trigonal Nb3W2Mo4 (P-3m1, #164) was studied in r2SCAN, where its cell volume (Z = 1) equals 147.2 Å³. Within r2SCAN, monoclinic TiW2Ni (P21/m, #11) is found to have a cell volume of 1166 Å³ and a number of atoms in the cell of 80. tetragonal Cd3Zn2Te5 (I-4m2, #119) was studied in r2SCAN, where its unit cell volume equals 649.2 Å³ and its number of formula units Z equals 2. Within r2SCAN+rVV10, monoclinic RbBaSbSe4 (P21/m, #11) is found to have a unit cell volume of 483.4 Å³ and a number of atoms in the cell of 14.